[r²SCAN] GePo7O16 (No. 15): computed energy gap = 2.60 eV
[HLE16] H4CrO2Br2 (No. 12): maximum local spin moment = 3.965 μ_B
[r²SCAN] RhPtIn4 (P4/mmm): σ_abs/V for a small spherical nanoparticle in water at λ = 400–700 nm = 26 μm²/μm³, σ_abs/V for a small spherical nanoparticle in water at λ = 700–1350 nm = 2.6 μm²/μm³
[r2SCAN+rVV10] a-SiYON (25.4 at.% Si, 16.2 at.% Y, 25.1 at.% O and 33.3 at.% N) (remark: a learned potential made the glass): material density = 3.96 g cm⁻³
[r²SCAN] Zr5InBi3 (P63/mcm): bulk modulus B0 = 103 GPa
[r2SCAN+rVV10 with HSE06 band edges] In (001)/monoclinic HfO2 (11-1) stack (remark: this method failed a lab check: a barrier's change between two metals on one substrate): Schottky barrier Φn = 1.82 eV, Schottky barrier Φp = 3.84 eV
[r²SCAN] Nb5Fe (No. 123): mean density of states in a window of roughly ±0.2 eV centred on EF = 0.996 states/eV per atom, spin polarization ratio near the Fermi energy = 8.63 %, maximum local spin moment = 2.068 μ_B
[r²SCAN] Ag2SnV3S6 (No. 189), 119Sn Mössbauer spectrum: isomer shift (IS) at the Sn site relative to CaSnO3 or SnO2 = 2.66 mm/s, nuclear quadrupole splitting of Sn = -0.87 mm/s, electric field gradient Vzz at Sn = 10.5 ×10²¹ V/m², η of the EFG at Sn = 0.06